tetragonal zirconium silicon telluride (ZrSiTe) in P4/nmm, negative charge carriers (e⁻) | HSE06 with spin–orbit coupling | absolute Seebeck coefficient S(T = 600 K) at doping level N = 1e+18 cm⁻³ -9 uV/K | absolute Seebeck coefficient S(T = 600 K) at doping level N = 1e+19 cm⁻³ -9 uV/K
rhombohedral Ag6SrF8 in R-3, negative charge carriers (e⁻) | HSE06 with spin–orbit coupling | absolute Seebeck coefficient S(T = 600 K) at doping level N = 1e+18 cm⁻³ -525 uV/K | absolute Seebeck coefficient S(T = 600 K) at doping level N = 1e+19 cm⁻³ -328 uV/K | absolute Seebeck coefficient S(T = 600 K) at doping level N = 1e+20 cm⁻³ -148 uV/K
monoclinic Ti3Zn2O8 in C2/m, negative charge carriers (e⁻) | r2SCAN with spin–orbit coupling | absolute Seebeck coefficient S(T = 600 K) at doping level N = 1e+18 cm⁻³ -676 uV/K | absolute Seebeck coefficient S(T = 600 K) at doping level N = 1e+19 cm⁻³ -478 uV/K | absolute Seebeck coefficient S(T = 600 K) at doping level N = 1e+20 cm⁻³ -285 uV/K | absolute Seebeck coefficient S(T = 600 K) at doping level N = 1e+21 cm⁻³ -125 uV/K
trigonal Ta2Ca4O9 in P-3c1, negative charge carriers (e⁻) | r2SCAN with spin–orbit coupling (remark: The electrons are so heavy that they may hop rather than move in bands, which the calculation assumes) | absolute Seebeck coefficient S(T = 600 K) at doping level N = 1e+18 cm⁻³ -829 uV/K | absolute Seebeck coefficient S(T = 600 K) at doping level N = 1e+19 cm⁻³ -631 uV/K | absolute Seebeck coefficient S(T = 600 K) at doping level N = 1e+20 cm⁻³ -433 uV/K | absolute Seebeck coefficient S(T = 600 K) at doping level N = 1e+21 cm⁻³ -235 uV/K